DFT results

PdAs2O6 (space group P-31m, no. 162) | r2SCAN | bulk modulus: 167 GPa
Ba2SnO2Se2 (space group I4/mmm) | r2SCAN | mean Bader charge (Ba): 1.49 e | mean Bader charge (Sn): 1.98 e | mean Bader charge (O): -1.37 e | mean Bader charge (Se): -1.11 e
TiTe3 (space group P21/m, no. 11), +1.5% strain applied along the [100] axis | r²SCAN+D3(BJ) | volume: 27.4 Å³ per atom
Sr2Pb2CuFeO6 (space group Pmc21, no. 26) | r2SCAN | mean spins with what they induce (Fe): 4.74 μB
In14GaBi (space group P4/mmm) | r2SCAN | reflectance (450 nm): 87 % | reflectance (550 nm): 88 % | reflectance (633 nm): 87 % | reflectance (650 nm): 87 %
MnNi4Rh (space group C2/m, no. 12) | r2SCAN | site moments (Mn): 3.64 μB | site moments (Rh): 0.67 μB
MgFe2PdO6 (space group R3, no. 146) | r²SCAN+U | rms displacement at 298 K (O, c): 0.073 Å | rms displacement at 298 K (O, perpendicular to c): 0.068 Å
Ag2MgSiTe4 (space group I-42m) | HSE06 | calculated band gap: 1.39 eV
orthorhombic Y3Ge5 | r2SCAN | mean Bader basin volume (Y): 16.2 Å³ | mean Bader basin volume (Ge): 24.7 Å³
TaGe2 (space group P3212, no. 153) | AM05 (remark: doubtful: the average over energy may be far from the value at the Fermi level itself, and can even change the other way) | density of states within about 0.4 eV of the Fermi level: 0.321 states/eV per atom
Nb3Se4(21-30) (space group P63/m, no. 176) | r2SCAN | surface energy: 0.75 J/m²
Li5Ni7O12 (space group C2, no. 5) | r²SCAN+U | energy above hull: 18 meV/atom | density: 5.21 g/cm³
ordered ScGa1.5Al1.5 (space group Pmmm, no. 47) | r2SCAN | mean Bader basin volume (Sc): 11.3 Å³ | mean Bader basin volume (Ga): 20.8 Å³ | mean Bader basin volume (Al): 16.4 Å³
Ti4VIn3 (space group I4/mmm, no. 139), +3% uniaxial deformation along [100], cell otherwise fixed | r2SCAN | mean distance to the nearest neighbour: 2.809 Å | shortest distance from Ti to its first shell of neighbours: 2.778 Å | longest distance from Ti to its first shell of neighbours: 3.290 Å
2H-ScCuO2 (space group P63/mmc) | PBEsol | electron effective mass: 1.01 electron masses
Ag12Ti5SnS18 (space group P3, no. 143) | r²SCAN+rVV10 | shear modulus: 20 GPa | Young's modulus: 55 GPa